When Sc4Be5Si3 (Pmm2) is calculated with DFT-PBE, the unit cell volume is 172.8 Å³ and the number of formula units Z is 1. When rhombohedral AlIn₃Sb₃As (#160) is calculated with DFT-PBEsol, the unit cell volume (hexagonal axes) is 756.9 Å³ and the number of formula units Z is 3. When tetragonal ordered Mg₀.₅Zn₀.₅S (#122) is calculated with DFT (r2SCAN), the unit cell volume is 337.6 Å³ and the number of atoms in the cell is 16. When orthorhombic Rh₆NiAl₅ (#65) is calculated with SevenNet-l3i5 (machine-learned potential), the unit cell volume (Z = 2) is 323.8 Å³. When monoclinic Lu₃Cu₆ScIn₂O₁₂ (#12) is calculated with r²SCAN+U, the unit cell volume (48 atoms) is 671.0 Å³ and the volume per atom is 13.98 Å³. When VO(SeO3) (P21/c) is calculated with DFT (r2SCAN), the unit cell volume is 310.1 Å³ and the number of formula units Z is 4. We ran DFT (LDA) on tetragonal Cs₂Na₂PBr (#99) and found that its unit cell volume (6 atoms) is 190.6 Å³. We ran HSEsol on orthorhombic CuMg₂InS₄ (#31) and found that its unit cell volume is 345.3 Å³ and its number of formula units Z is 2. When Ba3GaN3 (Cmcm) is calculated with DFT (r2SCAN), the unit cell volume (Z = 4) is 609.3 Å³. When Ba3BPO3 (P63/mmc) is calculated with DFT-PBEsol, the unit cell volume (16 atoms) is 345.8 Å³. When triclinic Te₈IBr (#1) is calculated with r²SCAN+rVV10, the unit cell volume is 360.3 Å³, the number of formula units Z is 1 and the volume per atom is 36.03 Å³. We ran r²SCAN+rVV10 on rhombohedral InSnTe (#166) and found that its unit cell volume (hexagonal axes) is 645.3 Å³ and its number of atoms in the cell is 18. When trigonal FeCo₂ (#164) is calculated with MEAM (force field), the unit cell volume (3 atoms) is 34.10 Å³ and the volume per atom is 11.37 Å³. We ran DFT-PBEsol on Ag5Cu (P4/mmm) and found that its unit cell volume (6 atoms) is 94.59 Å³ and its volume per atom is 15.77 Å³. We ran DFT (r2SCAN) on monoclinic Ge₂Sn₂SeTe₃ (#12) and found that its unit cell volume (16 atoms) is 454.4 Å³ and its volume per atom is 28.40 Å³. We ran DFT-PBEsol on monoclinic TiCo₂ (#12) and found that its unit cell volume is 138.3 Å³, its number of formula units Z is 4 and its volume per atom is 11.53 Å³. We ran GAM on tetragonal La₄ZrPb₃O₄ (#107) and found that its unit cell volume is 612.9 Å³ and its number of atoms in the cell is 24. We ran DFT (r2SCAN) on cubic HgSi₂O₄ (#216) and found that its unit cell volume is 420.6 Å³, its number of atoms in the cell is 28 and its volume per atom is 15.02 Å³. When orthorhombic ZrMo₃CN₃ (#38) is calculated with DFT (r2SCAN), the unit cell volume (Z = 2) is 171.0 Å³ and the volume per atom is 10.68 Å³. We ran PET-OMAD-S (machine-learned potential) on tetragonal CaPd₂Ge₂ (#139) and found that its unit cell volume is 183.7 Å³ and its number of formula units Z is 2. When trigonal Sc₃CuGa₂ (#164) is calculated with DFT (r2SCAN), the unit cell volume is 217.8 Å³ and the number of formula units Z is 2. When TiCoNiAl (P42/mmc) is calculated with DFT-PBEsol, the unit cell volume is 97.41 Å³ and the number of formula units Z is 2. When tetragonal Th₂Ga (#140) is calculated with PET-MAD-S 1.6 (machine-learned potential), the unit cell volume is 327.9 Å³, the number of atoms in the cell is 12 and the volume per atom is 27.32 Å³. We ran r²SCAN+rVV10 on K2NdErTe4 (P2/m) and found that its unit cell volume is 284.7 Å³ and its number of formula units Z is 1. We ran DFT (r2SCAN) on rhombohedral mercury(II) hexafluorosilicate (#148) and found that its unit cell volume (hexagonal axes, Z = 3) is 299.0 Å³ and its volume per atom is 12.46 Å³. When orthorhombic MnFeO₄ (#65) is calculated with DFT (r2SCAN), the unit cell volume (12 atoms) is 107.5 Å³. We ran DFT-PBE on hexagonal hafnium carbide (#186) and found that its unit cell volume is 125.8 Å³ and its number of formula units Z is 4. When orthorhombic GaAl₂Sb₃ (#20) is calculated with DFT-PBEsol, the unit cell volume (24 atoms) is 698.2 Å³ and the volume per atom is 29.09 Å³. We ran PET-OMAD-S (machine-learned potential) on orthorhombic TaNb₂P₃ (#43) and found that its unit cell volume (Z = 8) is 745.3 Å³. We ran hybrid DFT (HSE06) on trigonal InGa₅P₄As₂ (#156) and found that its unit cell volume (12 atoms) is 264.8 Å³. When GaAl7Sb8 (P3m1) is calculated with DFT (r2SCAN), the unit cell volume is 470.4 Å³, the number of atoms in the cell is 16 and the volume per atom is 29.40 Å³. We ran DFT-PBEsol on PbFBr (P4/nmm) and found that its unit cell volume is 129.5 Å³ and its number of formula units Z is 2.